Computed values

CaScGaS4 (Imma, orthorhombic)
functional: r2SCAN
calculated energy gap: 0.5 eV

V2Mn3As3 (P63/mcm, hexagonal)
functional: HSE06
calculated energy gap: 0.0 eV

Cs3MnF7 (P4/mbm)
functional: HSEsol
calculated energy gap: 4.4 eV

PbSnSSe (R-3m, rhombohedral)
functional: r2SCAN
remark: doubtful: the gap is so narrow that the bands may be crossed or inverted
calculated energy gap: 0.1 eV

SrNiAg (Pnma, orthorhombic)
functional: r2SCAN
calculated energy gap: 0.0 eV

TiSnS2Se2 (C2)
functional: LDA
calculated energy gap: 0.4 eV

ZrFeRu2C (P4/mmm, tetragonal)
functional: HSE06
calculated energy gap: 0.0 eV

Fe13Ti7O30 (P1, triclinic)
functional: r2SCAN+U
calculated energy gap: 0.8 eV

MgCd2S2Te (P3m1, trigonal), at 3 gigapascals
functional: evGW@r2SCAN
calculated energy gap: 1.4 eV

Rb3Ac2PuSe6 (C2/m, monoclinic)
functional: r2SCAN+rVV10
calculated energy gap: 1.0 eV

La2IrIn (P4/mmm)
functional: r2SCAN
calculated energy gap: 0.0 eV

Mg2AsN3 (Cmc21)
functional: HSE06
calculated energy gap: 4.2 eV

InAl6Sb7 (R3m, rhombohedral)
functional: HSE06
calculated energy gap: 1.4 eV

Mn2CrTe3 (Ibam, orthorhombic)
functional: HSE06
calculated energy gap: 2.2 eV

Ti3SiN2 (P63/mmc, hexagonal), lattice fixed to that of Ti3GeN2
functional: r2SCAN+SOC
calculated energy gap: 0.0 eV

Sc2InN3 (Immm, orthorhombic), (010) in-plane biaxial strain of +1.6%, no out-of-plane cell relaxation
functional: LDA
calculated energy gap: 1.0 eV